At the MS0 level, Si incorporated on the N sublattice (site 3 of 7) in Sc₃In₂Ga₂N₇ in R3m (4.76% Si doping) shows a M_tot per cell of 0.920 μB and a largest local spin magnetic moment μ_spin of 0.153 μB. At the r²SCAN+rVV10 level, N incorporated on the O sublattice in AcOH in R-3m (1 out of 8) shows a M_tot per cell of 1 μB. At the DFT (LDA) level, Br incorporated on the Se sublattice (site 3 of 7) in Ga₅Al₃TeSe₇ in P3m1 (1 out of 21) (remark: doubtful) shows a M_tot per cell of 0.238 μB and a largest local spin magnetic moment μ_spin of 0.049 μB. At the DFT-r2SCAN level, Mn incorporated on the W sublattice in monoclinic ZnWO₄ (1 out of 4) shows a M_tot per cell of 1 μB and a largest local spin magnetic moment μ_spin of 1.168 μB. According to DFT-r2SCAN, Ni₂B₂ClF₉ in P1 (dopants far apart) (remark: not the ground state) has a M_tot per cell of 8 μB, a largest local spin magnetic moment μ_spin of 1.765 μB and a defect–defect interaction energy (negative if attractive) of 0.430 eV. At the LDA+U level, Se incorporated on the O sublattice (site 2 of 3) in SrVP₂O₈ in C2/m (1 out of 24) shows a M_tot per cell of 3 μB and a largest local spin magnetic moment μ_spin of 1.015 μB. At the DFT-HSE06 level, the neutral Ga vacancy (site 6 of 7) in Ga₇PAs₆ in Cm (42-atom supercell) (remark: doubtful) shows a M_tot per cell of 0.500 μB and a largest local spin magnetic moment μ_spin of 0.113 μB. According to DFT-PBEsol, Pb incorporated on the Al sublattice (next to 4 P) in ordered AlP₀.₇₅As₀.₂₅ in Pmm2 (1 out of 16) (remark: doubtful: the moment doesn't fit the electron count, so bands are partly filled on this k-mesh) has a M_tot per cell of 0.888 μB and a largest local spin magnetic moment μ_spin of 0.100 μB. At the DFT-r2SCAN level, the neutral Mg self-interstitial in Mg₃MnN₃ in P-3 (42-atom supercell) shows a M_tot per cell of 0.001 μB and a largest local spin magnetic moment μ_spin of 2.191 μB. According to DFT-PBEsol, neutral antisite B on the P sublattice (site 4 of 4) in B₃P₂Sb in P3m1 (48-atom supercell) (remark: doubtful: the moment doesn't fit the electron count, so bands are partly filled on this k-mesh) has a M_tot per cell of 0.639 μB and a largest local spin magnetic moment μ_spin of 0.074 μB. At the r²SCAN0 level, W substituting for Mo in CsVMo2O8 in P-3 (1 in 6) shows a M_tot per cell of 6 μB and a largest local spin magnetic moment μ_spin of 1.822 μB. At the DFT-PBEsol level, a neutral Ag-on-Pb antisite (site 1 of 2) in LiAgPb2Cl6 in R3 (40-atom cell) shows a M_tot per cell of 1 μB and a largest local spin magnetic moment μ_spin of 0.113 μB. At the DFT-PBEsol level, Na incorporated on the Sr sublattice in SrY₂O₄ in I4₁/amd (1 out of 4) shows a M_tot per cell of 0.959 μB and a largest local spin magnetic moment μ_spin of 0.094 μB. At the SCAN+rVV10 level, Cl incorporated on the Se sublattice (site 4 of 4) in Ta₂CrSe₄Te₂ in P3m1 (6.25% Cl doping) (remark: doubtful: the cells may be in different spin or electronic states, so their differences needn't come from the stated change) shows a M_tot per cell of 11.73 μB. According to DFT-PBEsol, the neutral Br vacancy (4-fold site) in Na₂SnBr₄ in Cmmm (28-atom supercell) has a M_tot per cell of 1 μB and a largest local spin magnetic moment μ_spin of 0.176 μB. According to N12, a neutral O vacancy (2-fold site) in ScNiAlO4 in Imma (28-atom cell) (remark: not the ground state; doubtful: the moment doesn't fit the electron count, so bands are partly filled on this k-mesh) has a M_tot per cell of 6.265 μB and a largest local spin magnetic moment μ_spin of 1.439 μB. According to DFT-PBEsol, the neutral In vacancy (site 2 of 3) in ScCu₄In₃O₈ in P2/m (32-atom supercell) has a M_tot per cell of 3 μB and a largest local spin magnetic moment μ_spin of 0.233 μB. At the DFT-r2SCAN level, Bi incorporated on the Si sublattice (6-fold site) in benitoite-type BaSi₄O₉ (1 out of 8) shows a M_tot per cell of 0.997 μB, a largest local spin magnetic moment μ_spin of 0.217 μB and an optical transition energy (median) of 11.33 eV. At the rVV10 level, S substituting for Br in NbOCl2Br in C2 (1 in 6) shows a M_tot per cell of 1 μB and a largest local spin magnetic moment μ_spin of 0.600 μB. At the GAM level, S incorporated on the Br sublattice in a sheet of CdMn₂Br₆ (1 out of 24) shows a M_tot per cell of 39 μB and a largest local spin magnetic moment μ_spin of 4.528 μB. According to PBEsol+SOC, Cu substituting for Si in Mg2SiO4 in Fd-3m (1 in 8) has a M_tot per cell of 2.993 μB, a largest local spin magnetic moment μ_spin of 1.011 μB and a largest single-atom μ_orb (magnitude) of 0.110 μB. According to DFT-PBEsol, the neutral I vacancy in Cd₄AsSe₂I in I-42m (32-atom supercell) (remark: doubtful) has a M_tot per cell of 0.169 μB and a largest local spin magnetic moment μ_spin of 0.005 μB. At the TASK level, the neutral Ag vacancy in CsAgO in I4/mmm (36-atom supercell) shows a M_tot per cell of 1.001 μB and a largest local spin magnetic moment μ_spin of 0.220 μB. At the DFT (LDA) level, Ti substituting for Ag in AgNCO in Cmcm (8.33% Ti) (remark: doubtful: the moment doesn't fit the electron count, so bands are partly filled on this k-mesh) shows a M_tot per cell of 1.644 μB and a largest local spin magnetic moment μ_spin of 1.085 μB.